L12 ScIn3 by DFT (PBE) → unit-cell volume (4 atoms) 93.62 Å³
Fe1 Mn1 O6 Sr3 (#167) by PBE+U → unit-cell volume (hexagonal axes, 66 atoms) 896.9 Å³
Ag2 Ge1 Hg1 (#216) by DFT (PBEsol) → unit-cell volume (Z = 4) 296.2 Å³, volume per atom 18.51 Å³
O6 Pb2 Sn1 Ti1 (#160) by DFT (PBEsol) → unit-cell volume (hexagonal axes, 30 atoms) 388.8 Å³
ordered Sr0.75Ca0.25FeO2 (#47) by PBE+U → unit-cell volume 224.2 Å³, number of atoms in the cell 16, volume per atom 14.01 Å³
As1 Ba3 Br3 (#221) by r2SCAN+D3(BJ) → unit-cell volume 285.3 Å³, number of formula units Z 1
Ca2ScNbO6 (Fm-3m) by SevenNet-0 (machine-learned potential) → unit-cell volume 529.9 Å³, number of formula units Z 4
Nb4 Ta1 Ti4 (#42) by PET-MAD-S 1.6 (machine-learned potential) → unit-cell volume (36 atoms) 638.1 Å³
Al2 In2 N3 Sb1 (#156) by rev-vdW-DF2 → unit-cell volume 133.4 Å³, number of formula units Z 1, volume per atom 16.68 Å³
NaReO4 (I41/a) by r2SCAN meta-GGA → unit-cell volume 330.2 Å³, number of formula units Z 4
Ag1 Br1 O3 Se1 (#2) by r2SCAN+rVV10 → unit-cell volume (24 atoms) 425.0 Å³, volume per atom 17.71 Å³
Ag1 Cl6 Cr1 Rb2 (#164) by r2SCAN+U+rVV10 → unit-cell volume 266.4 Å³, number of formula units Z 1
Al1 Ga4 P4 Sb1 (#44) by r2SCAN meta-GGA → unit-cell volume 436.8 Å³, number of formula units Z 2, volume per atom 21.84 Å³
As3 Ba2 Pd4 Sb1 (#115) by r2SCAN+SOC → unit-cell volume 219.6 Å³, number of formula units Z 1
Ag1 Cr2 N1 (#59) by DFT (PBEsol) (remark: not the ground state) → unit-cell volume 93.51 Å³, number of formula units Z 2
O2 Zr1 (#137) by HSE06 hybrid DFT → unit-cell volume (Z = 2) 66.96 Å³
ordered CdS0.4Se0.4Te0.2 (#166) by DFT (PBEsol) → unit-cell volume (hexagonal axes, 30 atoms) 666.7 Å³, volume per atom 22.22 Å³
KReO4 (I41/a) by r2SCAN meta-GGA → unit-cell volume 405.4 Å³, number of atoms in the cell 24, volume per atom 16.89 Å³
NaCaTlSi (F-43m) by PET-OMat-S (machine-learned potential) → unit-cell volume (Z = 4) 405.6 Å³
Cl2 Mg1 (#115) by PBE+D3(BJ) → unit-cell volume (3 atoms) 78.49 Å³, volume per atom 26.16 Å³
Hf2 Li1 (#139) by DFT-LDA → unit-cell volume 116.9 Å³, number of atoms in the cell 6
Mo1 Pt1 (#123) by r2SCAN meta-GGA → unit-cell volume 30.29 Å³, number of formula units Z 1
ordered CdS0.2Te0.8 (#160) by r2SCAN meta-GGA → unit-cell volume (hexagonal axes) 994.5 Å³, number of atoms in the cell 30, volume per atom 33.15 Å³
CaAcGaO4 (I4mm) by MACE-MPA-0 (machine-learned potential) → unit-cell volume 192.3 Å³, number of formula units Z 2
Hf3 Ru2 (#176) by r2SCAN meta-GGA → unit-cell volume 195.9 Å³, number of atoms in the cell 10, volume per atom 19.59 Å³
Al1 In1 N6 Sc4 (#156) by PET-OMAD-S (machine-learned potential) → unit-cell volume (Z = 1) 130.8 Å³
Ca2 Fe1 Ni1 O6 (#123) by DFT (PBEsol) → unit-cell volume (10 atoms) 102.1 Å³, volume per atom 10.21 Å³
Li1 O3 Ta1 (#63) by DFT-LDA → unit-cell volume 269.7 Å³, number of atoms in the cell 20
La3GaO (P4/mmm) by r2SCAN meta-GGA → unit-cell volume 122.3 Å³, number of atoms in the cell 5
I2 La2 Te1 (#166) by r2SCAN+rVV10 → unit-cell volume (hexagonal axes, 15 atoms) 581.2 Å³
CO2 phase III by rVV10 (remark: doubtful: two programs disagree under rVV10) → unit-cell volume 167.8 Å³, number of atoms in the cell 12
Nb7Ir6 (R-3m) by PET-OMAD-S (machine-learned potential) → unit-cell volume (hexagonal axes) 632.4 Å³, number of formula units Z 3, volume per atom 16.21 Å³